Calculations on SnGe (P6_3/mmc) with WC yield a volume of the conventional unit cell of 98.14 Å³, a number of formula units Z of 2 and a volume per atom of 24.54 Å³.
Calculations on GeC (P42/mnm) with MS-PBEl yield a volume of the conventional unit cell (8 atoms) of 100.6 Å³.
With PBEsol, we obtain for Si3Ge5 (Amm2) a volume of the conventional unit cell of 369.3 Å³ and a number of formula units Z of 2.
Calculations on VWN2 (Pmm2) with PBE yield a volume of the conventional unit cell (4 atoms) of 38.17 Å³.
Calculations on cubic RbNiF3 with r2SCAN yield a volume of the conventional unit cell of 66.87 Å³, a number of atoms in the cell of 5 and a volume per atom of 13.37 Å³.
With HSE06, we obtain for FeS (P63/mmc) (remark: doubtful: a missing or small moment may come from starting with too little spin, or none) a volume of the conventional unit cell (4 atoms) of 52.37 Å³.
Calculations on Pb2SSe (R-3m) with PBE yield a volume of the conventional unit cell (hexagonal axes, 12 atoms) of 341.8 Å³.
With rev-vdW-DF2, we obtain for GeSi2As3 (C2/m) a volume of the conventional unit cell (Z = 4) of 556.3 Å³ and a volume per atom of 23.18 Å³.
With PBE+D3(BJ), we obtain for SbB3N4 (Imm2) a volume of the conventional unit cell of 208.9 Å³ and a number of formula units Z of 2.
Calculations on GaAlSb2 (R3m) with PBEsol yield a volume of the conventional unit cell (hexagonal axes) of 347.5 Å³ and a number of atoms in the cell of 12.
With SevenNet-0+D3(BJ) (machine-learned potential), we obtain for InAl2As2P (Pm) a volume of the conventional unit cell (12 atoms) of 282.8 Å³.
Calculations on LiMoS2 (R-3m) with PBEsol yield a volume of the conventional unit cell (hexagonal axes) of 178.5 Å³, a number of formula units Z of 3 and a volume per atom of 14.87 Å³.
Calculations on Hf3Ge3N8 (P-6) with r2SCAN yield a volume of the conventional unit cell of 204.0 Å³ and a number of atoms in the cell of 14.
With r2SCAN, we obtain for NaNbSi2O7·3H2O (Cc) a volume of the conventional unit cell (160 atoms) of 1557 Å³.
With r2SCAN+rVV10, we obtain for Ta2TeSe3 (P3m1) a volume of the conventional unit cell of 142.3 Å³, a number of atoms in the cell of 6 and a volume per atom of 23.71 Å³.
With r2SCAN, we obtain for La6Co2Sn (C2/m) a volume of the conventional unit cell of 521.8 Å³ and a number of atoms in the cell of 18.